Calculated properties

r²SCAN run on Ba2ZnSn7 [P-4m2] finished: energy above hull = 112 meV/atom, cohesive energy = 3.16 eV/atom, states at Fermi level = 0.39 per eV per atom, unenhanced Sommerfeld coefficient = 9.2 mJ/(mol K²), density = 6.21 g/cm³, formation energy with spin-orbit coupling = -0.319 eV/atom
r²SCAN run on Li2Ca2Ta3O10 [I4/mmm] finished: energy above hull = 58 meV/atom, cohesive energy = 6.54 eV/atom, states at Fermi level = 0.15 per eV per atom, unenhanced Sommerfeld coefficient = 6.1 mJ/(mol K²), density = 6.48 g/cm³, formation energy with spin-orbit coupling = -3.036 eV/atom
r²SCAN run on ZnPd5Mg2 [No. 55] finished: energy above hull = 0.0 meV/atom, cohesive energy = 3.79 eV/atom, states at Fermi level = 0.26 per eV per atom, unenhanced Sommerfeld coefficient = 4.88 mJ/(mol K²), density = 8.99 g/cm³
r²SCAN run on Sn2Mn3 [No. 62] finished: energy above hull = 0.0 meV/atom, cohesive energy = 3.30 eV/atom, states at Fermi level = 0.58 per eV per atom, unenhanced Sommerfeld coefficient = 6.85 mJ/(mol K²), density = 7.24 g/cm³, formation energy with spin-orbit coupling = -0.061 eV/atom
r²SCAN run on AgPtRu [No. 129] finished: energy above hull = 48 meV/atom, cohesive energy = 4.96 eV/atom, states at Fermi level = 0.64 per eV per atom, unenhanced Sommerfeld coefficient = 4.56 mJ/(mol K²), density = 14.7 g/cm³, formation energy with spin-orbit coupling = 0.001 eV/atom
r²SCAN run on FeTaSi [No. 63] finished: energy above hull = 39 meV/atom, cohesive energy = 6.25 eV/atom, states at Fermi level = 0.46 per eV per atom, unenhanced Sommerfeld coefficient = 3.27 mJ/(mol K²), density = 10.88 g/cm³, formation energy with spin-orbit coupling = -0.490 eV/atom
r²SCAN run on Pt5Pd5La2 [No. 47] finished: energy above hull = 0.0 meV/atom, cohesive energy = 5.48 eV/atom, states at Fermi level = 0.74 per eV per atom, unenhanced Sommerfeld coefficient = 21.0 mJ/(mol K²), density = 13.36 g/cm³, formation energy with spin-orbit coupling = -0.735 eV/atom
r²SCAN run on Ta3In2Se6 [No. 155] finished: energy above hull = 3 meV/atom, cohesive energy = 4.79 eV/atom, states at Fermi level = 0.29 per eV per atom, unenhanced Sommerfeld coefficient = 7.6 mJ/(mol K²), density = 7.64 g/cm³, formation energy with spin-orbit coupling = -0.796 eV/atom
r²SCAN run on Ge11Si18P3 [P1] finished: energy above hull = 85 meV/atom, cohesive energy = 4.23 eV/atom, states at Fermi level = 0.21 per eV per atom, unenhanced Sommerfeld coefficient = 15.7 mJ/(mol K²), density = 3.47 g/cm³
r2SCAN+rVV10 run on Ba2AgGa [R3m] finished: energy above hull = 52 meV/atom, cohesive energy = 2.98 eV/atom, states at Fermi level = 0.51 per eV per atom, unenhanced Sommerfeld coefficient = 4.76 mJ/(mol K²), density = 4.72 g/cm³
r²SCAN run on Sc8As3Se4 [C2/m] finished: energy above hull = 48 meV/atom, cohesive energy = 5.01 eV/atom, states at Fermi level = 0.46 per eV per atom, unenhanced Sommerfeld coefficient = 16.4 mJ/(mol K²), density = 4.71 g/cm³
r²SCAN run on Ir3Fe [No. 12] finished: energy above hull = 17 meV/atom, cohesive energy = 6.61 eV/atom, states at Fermi level = 0.65 per eV per atom, unenhanced Sommerfeld coefficient = 6.12 mJ/(mol K²), density = 19.05 g/cm³, formation energy with spin-orbit coupling = -0.098 eV/atom; vs lab value: Ir3Fe (chengdeite, Pm-3m): density = 19.3 g/cm³ (X-ray density)
r²SCAN run on Hf5Rh6Pd [Immm] finished: energy above hull = 13 meV/atom, cohesive energy = 6.64 eV/atom, states at Fermi level = 0.45 per eV per atom, unenhanced Sommerfeld coefficient = 12.6 mJ/(mol K²), density = 13.45 g/cm³, formation energy with spin-orbit coupling = -0.932 eV/atom
r2SCAN+rVV10 run on Au2YBaSb2 [No. 164] finished: energy above hull = 65 meV/atom, cohesive energy = 4.26 eV/atom, states at Fermi level = 0.48 per eV per atom, unenhanced Sommerfeld coefficient = 6.84 mJ/(mol K²), density = 8.77 g/cm³, formation energy with spin-orbit coupling = -0.977 eV/atom
r²SCAN run on RhNiFe14 [No. 65] finished: energy above hull = 10 meV/atom, cohesive energy = 4.77 eV/atom, states at Fermi level = 0.50 per eV per atom, unenhanced Sommerfeld coefficient = 18.7 mJ/(mol K²), density = 8.22 g/cm³
r²SCAN run on CaFe4Sb12 [Im-3] finished: energy above hull = 47 meV/atom, cohesive energy = 3.10 eV/atom, states at Fermi level = 0.25 per eV per atom, unenhanced Sommerfeld coefficient = 10.2 mJ/(mol K²), density = 7.36 g/cm³, formation energy with spin-orbit coupling = -0.079 eV/atom; vs lab value: Sommerfeld coefficient = 118 mJ/(mol K²) (filled skutterudite, C/T extrapolated to 0 K)
r²SCAN run on BaPtAl6 [P4/mmm] finished: energy above hull = 1 meV/atom, cohesive energy = 4.19 eV/atom, states at Fermi level = 0.25 per eV per atom, unenhanced Sommerfeld coefficient = 4.80 mJ/(mol K²), density = 4.95 g/cm³, formation energy with spin-orbit coupling = -0.532 eV/atom
r²SCAN run on OsTcWSc [No. 216] finished: energy above hull = 0.0 meV/atom, cohesive energy = 6.93 eV/atom, states at Fermi level = 0.18 per eV per atom, unenhanced Sommerfeld coefficient = 1.72 mJ/(mol K²), density = 13.8 g/cm³, formation energy with spin-orbit coupling = -0.325 eV/atom
r²SCAN run on Sn4Cu2Pt [No. 166] finished: energy above hull = 48 meV/atom, cohesive energy = 3.93 eV/atom, states at Fermi level = 0.35 per eV per atom, unenhanced Sommerfeld coefficient = 5.81 mJ/(mol K²), density = 9.24 g/cm³, formation energy with spin-orbit coupling = -0.129 eV/atom
r²SCAN run on YPSe [P21/m] finished: energy above hull = 29 meV/atom, cohesive energy = 4.97 eV/atom, states at Fermi level = 0.03 per eV per atom, unenhanced Sommerfeld coefficient = 0.18 mJ/(mol K²), density = 5.16 g/cm³
r²SCAN run on Zn2Cu3Sc [No. 194] finished: energy above hull = 52 meV/atom, cohesive energy = 3.31 eV/atom, states at Fermi level = 0.50 per eV per atom, unenhanced Sommerfeld coefficient = 7.08 mJ/(mol K²), density = 7.14 g/cm³
r²SCAN run on Sn4AgRh3Sr2 [No. 115] finished: energy above hull = 52 meV/atom, cohesive energy = 4.15 eV/atom, states at Fermi level = 0.57 per eV per atom, unenhanced Sommerfeld coefficient = 13.5 mJ/(mol K²), density = 7.72 g/cm³, formation energy with spin-orbit coupling = -0.566 eV/atom
r²SCAN run on PtPd5Mg6 [No. 65] finished: energy above hull = 0.0 meV/atom, cohesive energy = 3.79 eV/atom, states at Fermi level = 0.29 per eV per atom, unenhanced Sommerfeld coefficient = 8.3 mJ/(mol K²), density = 7.72 g/cm³, formation energy with spin-orbit coupling = -0.744 eV/atom
r²SCAN run on Y5Ir2Bi [I4/mcm] finished: energy above hull = 27 meV/atom, cohesive energy = 5.49 eV/atom, states at Fermi level = 0.83 per eV per atom, unenhanced Sommerfeld coefficient = 15.60 mJ/(mol K²), density = 8.26 g/cm³, formation energy with spin-orbit coupling = -0.831 eV/atom
r²SCAN run on ZnAgMg [No. 187] finished: energy above hull = 49 meV/atom, cohesive energy = 2.14 eV/atom, states at Fermi level = 0.26 per eV per atom, unenhanced Sommerfeld coefficient = 1.83 mJ/(mol K²), density = 6.32 g/cm³
r²SCAN run on NiAgSe2 [No. 194] finished: energy above hull = 59 meV/atom, cohesive energy = 3.36 eV/atom, states at Fermi level = 0.44 per eV per atom, unenhanced Sommerfeld coefficient = 4.20 mJ/(mol K²), density = 6.50 g/cm³
r²SCAN run on InSr2Si [No. 38] finished: energy above hull = 21 meV/atom, cohesive energy = 3.20 eV/atom, states at Fermi level = 0.30 per eV per atom, unenhanced Sommerfeld coefficient = 2.80 mJ/(mol K²), density = 4.12 g/cm³
r²SCAN run on PtCaSr [No. 62] finished: energy above hull = 0.0 meV/atom, cohesive energy = 3.96 eV/atom, states at Fermi level = 0.29 per eV per atom, unenhanced Sommerfeld coefficient = 2.07 mJ/(mol K²), density = 6.30 g/cm³, formation energy with spin-orbit coupling = -0.742 eV/atom
r2SCAN+rVV10 run on BiU [No. 166] finished: energy above hull = 0.0 meV/atom, cohesive energy = 4.64 eV/atom, states at Fermi level = 0.19 per eV per atom, unenhanced Sommerfeld coefficient = 0.92 mJ/(mol K²), density = 11.23 g/cm³, formation energy with spin-orbit coupling = -0.326 eV/atom; vs lab value: BiU (Fm-3m): formation enthalpy = -73.6 kJ/mol (298 K); BiU (sodium chloride structure, Fm-3m): density = 11.52 g/cm³
r²SCAN run on Fr3Ag2F6 [I4/mmm] finished: energy above hull = 23 meV/atom, states at Fermi level = 0.12 per eV per atom, unenhanced Sommerfeld coefficient = 3.1 mJ/(mol K²), density = 6.85 g/cm³, formation energy with spin-orbit coupling = -2.153 eV/atom
r2SCAN+rVV10 run on Tl3Pb2BiSe6 [C2/m] finished: energy above hull = 36 meV/atom, cohesive energy = 3.15 eV/atom, states at Fermi level = 0.46 per eV per atom, unenhanced Sommerfeld coefficient = 13.0 mJ/(mol K²), density = 8.36 g/cm³, formation energy with spin-orbit coupling = -0.399 eV/atom
r²SCAN run on Ga3Pd2Hf2 [No. 12] finished: energy above hull = 77 meV/atom, cohesive energy = 4.82 eV/atom, states at Fermi level = 0.33 per eV per atom, unenhanced Sommerfeld coefficient = 5.39 mJ/(mol K²), density = 11.09 g/cm³, formation energy with spin-orbit coupling = -0.607 eV/atom